DFT results

Q: What does r2SCAN+rVV10 shifted to the HSE06 gap give for Pr2TeS2 (P-3m1)?
A: The refractive index at long wavelengths is 2.62, the electronic permittivity is 6.86, the refractive index at 589 nm is 2.84, the birefringence at long wavelengths is 0.045, the birefringence at 589 nm is 0.069 and the onset of direct absorption at 1 per μm is 2.88 eV.

Experiment gives ZnO (P63mc) a refractive index of 2.008 (298 K) and an electronic permittivity of 3.73. Experiment gives ZnO (hexagonal, P63mc) a size of the birefringence of 0.016 (at 589 nm).
Task: estimate the r2SCAN shifted to the HSE06 gap result for ZnO (I4cm).
Answer: refractive index at long wavelengths 1.87, electronic permittivity 3.49, refractive index at 589 nm 1.95, birefringence at long wavelengths 0.017, birefringence at 589 nm 0.032 and onset of direct absorption at 1 per μm 2.70 eV

Q: What does r2SCAN+rVV10 shifted to the HSE06 gap give for SiCl2 (C2/c)?
A: The refractive index at long wavelengths is 1.78, the electronic permittivity is 3.15, the refractive index at 589 nm is 1.81, the birefringence at long wavelengths is 0.029, the birefringence at 589 nm is 0.023 and the Abbe number is 28.

Q: What does r2SCAN shifted to the HSE06 gap give for Ra2PoO4 (I4/mmm)?
A: The refractive index at long wavelengths is 2.55, the electronic permittivity is 6.50, the refractive index at 589 nm is 2.31, the birefringence at long wavelengths is 0.432, the birefringence at 589 nm is 0.041 and the onset of direct absorption at 1 per μm is 0.95 eV.

Task: estimate the r2SCAN+U shifted to the HSE06 gap result for FeV2O6 (P1).
Answer: refractive index at long wavelengths 2.19, electronic permittivity 4.79, refractive index at 589 nm 1.90, birefringence at long wavelengths 0.105, birefringence at 589 nm 0.446 and onset of direct absorption at 1 per μm 1.46 eV

Q: What does r2SCAN+U+rVV10 shifted to the HSE06 gap give for Mn3In2F8 (C2/m)?
A: The refractive index at long wavelengths is 1.71, the electronic permittivity is 2.91, the refractive index at 589 nm is 1.77, the birefringence at long wavelengths is 0.094, the birefringence at 589 nm is 0.127 and the Abbe number is 15.

Q: What does r2SCAN shifted to the HSE06 gap give for Y2ScInS6 (R3)?
A: The refractive index at long wavelengths is 2.50, the electronic permittivity is 6.23, the refractive index at 589 nm is 2.68, the birefringence at long wavelengths is 0.021, the birefringence at 589 nm is 0.009 and the Abbe number is 9.3.

Task: estimate the r2SCAN shifted to the HSE06 gap result for Ba5TaN5 (Pbcm).
Answer: refractive index at long wavelengths 2.48, electronic permittivity 6.13, refractive index at 589 nm 2.72, birefringence at long wavelengths 0.017, birefringence at 589 nm 0.030 and onset of direct absorption at 1 per μm 2.43 eV

Q: What does r2SCAN shifted to the HSE06 gap give for BaAgAuF6 (C2)?
A: The refractive index at long wavelengths is 1.88, the electronic permittivity is 3.55, the refractive index at 589 nm is 2.57, the birefringence at long wavelengths is 0.489, the birefringence at 589 nm is 1.846 and the onset of direct absorption at 1 per μm is 2.01 eV.

Task: estimate the r2SCAN shifted to the HSE06 gap result for Bi12RuO20 (I23).
Answer: refractive index at long wavelengths 2.41, electronic permittivity 5.79, refractive index at 589 nm 2.80, onset of direct absorption at 1 per μm 2.11 eV, calculated onset above band gap 0.03 eV and onset of direct absorption at 10 per μm 2.30 eV

Q: What does r2SCAN+U shifted to the HSE06 gap give for double perovskite Sr2MnUO6?
A: The refractive index at long wavelengths is 2.08, the electronic permittivity is 4.33, the refractive index at 589 nm is 2.17, the birefringence at long wavelengths is 0.014, the birefringence at 589 nm is 0.015 and the onset of direct absorption at 1 per μm is 3.14 eV.

Task: estimate the r2SCAN shifted to the HSE06 gap result for Rb2FePu3O12 (C2/m).
Answer: refractive index at long wavelengths 2.30, electronic permittivity 5.30, refractive index at 589 nm 2.73, birefringence at long wavelengths 0.149, birefringence at 589 nm 0.544 and onset of direct absorption at 1 per μm 2.16 eV

Task: estimate the r2SCAN shifted to the HSE06 gap result for Na2NiS2 (Cmc21).
Answer: refractive index at long wavelengths 2.26, electronic permittivity 5.12, refractive index at 589 nm 2.42, birefringence at long wavelengths 0.467, birefringence at 589 nm 0.583 and onset of direct absorption at 1 per μm 2.96 eV

Q: What does r2SCAN+U shifted to the HSE06 gap give for BaV2O5 (Pmmn)?
A: The refractive index at long wavelengths is 1.98, the electronic permittivity is 3.92, the refractive index at 589 nm is 2.04, the birefringence at long wavelengths is 0.130, the birefringence at 589 nm is 0.118 and the Abbe number is 23.

Q: What does r2SCAN+rVV10 shifted to the HSE06 gap give for Na3AgBr4 (Pm-3m)?
A: The refractive index at long wavelengths is 1.84, the electronic permittivity is 3.38, the refractive index at 589 nm is 1.89, the Abbe number is 25, the onset of direct absorption at 1 per μm is 4.10 eV and the calculated onset above band gap is 1.42 eV.

Task: estimate the r2SCAN shifted to the HSE06 gap with spin–orbit coupling result for TlCuPSe3 (P21/c).
Answer: refractive index at long wavelengths 2.82, electronic permittivity 7.96, refractive index at 589 nm 3.21, birefringence at long wavelengths 0.164, birefringence at 589 nm 0.214 and onset of direct absorption at 1 per μm 2.45 eV

Q: What does r2SCAN shifted to the HSE06 gap give for K2NiF4-type Ba2SnO4?
A: The refractive index at long wavelengths is 1.94, the electronic permittivity is 3.78, the refractive index at 589 nm is 1.98, the birefringence at long wavelengths is 0.039, the birefringence at 589 nm is 0.043 and the Abbe number is 36.

Q: What does r2SCAN+U shifted to the HSE06 gap give for LiLa4NiO8 (Cmmm)?
A: The refractive index at long wavelengths is 2.13, the electronic permittivity is 4.53, the refractive index at 589 nm is 2.18, the birefringence at long wavelengths is 0.019, the birefringence at 589 nm is 0.014 and the Abbe number is 28.

Task: estimate the r2SCAN shifted to the HSE06 gap result for CdBe2Se3 (Fdd2).
Answer: refractive index at long wavelengths 2.42, electronic permittivity 5.85, refractive index at 589 nm 2.54, birefringence at long wavelengths 0.045, birefringence at 589 nm 0.056 and Abbe number 17

Q: What does r2SCAN+U shifted to the HSE06 gap give for K2NiF4-type Sr2MnO4?
A: The refractive index at long wavelengths is 2.22, the electronic permittivity is 4.91, the refractive index at 589 nm is 2.38, the birefringence at long wavelengths is 0.003, the birefringence at 589 nm is 0.075 and the onset of direct absorption at 1 per μm is 2.57 eV.

Q: What does r2SCAN+rVV10 shifted to the HSE06 gap give for IrHCl4 (C2/c)?
A: The refractive index at long wavelengths is 1.96, the electronic permittivity is 3.86, the refractive index at 589 nm is 2.02, the birefringence at long wavelengths is 0.141, the birefringence at 589 nm is 0.163 and the Abbe number is 20.

Q: What does r2SCAN shifted to the HSE06 gap give for LuGeO3Cl (C2/m)?
A: The refractive index at long wavelengths is 1.90, the electronic permittivity is 3.60, the refractive index at 589 nm is 1.92, the birefringence at long wavelengths is 0.025, the birefringence at 589 nm is 0.027 and the Abbe number is 52.

Q: What does r2SCAN shifted to the HSE06 gap with spin–orbit coupling give for CsK2I3 (Immm)?
A: The refractive index at long wavelengths is 1.72, the electronic permittivity is 2.94, the refractive index at 589 nm is 1.75, the birefringence at long wavelengths is 0.003, the birefringence at 589 nm is 0.004 and the Abbe number is 26.

Q: What does r2SCAN shifted to the HSE06 gap give for La3MnGaS7 (P63)?
A: The refractive index at long wavelengths is 2.48, the electronic permittivity is 6.14, the refractive index at 589 nm is 2.61, the birefringence at long wavelengths is 0.001, the birefringence at 589 nm is 0.007 and the Abbe number is 13.

Task: estimate the r2SCAN shifted to the HSE06 gap result for PbHgCdF6 (P-31c).
Answer: refractive index at long wavelengths 1.69, electronic permittivity 2.86, refractive index at 589 nm 1.73, birefringence at long wavelengths 0.033, birefringence at 589 nm 0.033 and Abbe number 27

Task: estimate the r2SCAN+rVV10 shifted to the HSE06 gap result for K3LiPu2S6 (C2/m).
Answer: refractive index at long wavelengths 2.32, electronic permittivity 5.39, refractive index at 589 nm 2.77, birefringence at long wavelengths 0.318, birefringence at 589 nm 0.856 and onset of direct absorption at 1 per μm 1.84 eV

Task: estimate the r2SCAN+U shifted to the HSE06 gap result for TlCdVF6 (Imma).
Answer: refractive index at long wavelengths 1.63, electronic permittivity 2.67, refractive index at 589 nm 1.65, birefringence at long wavelengths 0.042, birefringence at 589 nm 0.045 and Abbe number 46

Task: estimate the r2SCAN+rVV10 shifted to the HSE06 gap result for As2TeSeI2 (Pm).
Answer: refractive index at long wavelengths 3.61, electronic permittivity 13.1, refractive index at 589 nm 5.15, birefringence at long wavelengths 0.623, birefringence at 589 nm 2.463 and onset of direct absorption at 1 per μm 1.60 eV

Q: What does r2SCAN+rVV10 shifted to the HSE06 gap give for MgCd2ZnSe4 (I-4)?
A: The refractive index at long wavelengths is 2.37, the electronic permittivity is 5.62, the refractive index at 589 nm is 2.58, the birefringence at long wavelengths is 0.016, the birefringence at 589 nm is 0.016 and the onset of direct absorption at 1 per μm is 2.26 eV.

Task: estimate the r2SCAN shifted to the HSE06 gap result for MgPdF4 (Cmmm).
Answer: refractive index at long wavelengths 1.56, electronic permittivity 2.45, refractive index at 589 nm 1.59, birefringence at long wavelengths 0.039, birefringence at 589 nm 0.050 and Abbe number 36

Q: What does r2SCAN shifted to the HSE06 gap give for CaAl2O(BO3)2 (R32)?
A: The refractive index at long wavelengths is 1.53, the electronic permittivity is 2.35, the refractive index at 589 nm is 1.54, the birefringence at long wavelengths is 0.043, the birefringence at 589 nm is 0.044 and the Abbe number is 71.

Task: estimate the r2SCAN shifted to the HSE06 gap result for GdYF6 (P-6).
Answer: refractive index at long wavelengths 1.50, electronic permittivity 2.24, refractive index at 589 nm 1.50, birefringence at long wavelengths 0.023, birefringence at 589 nm 0.023 and Abbe number 120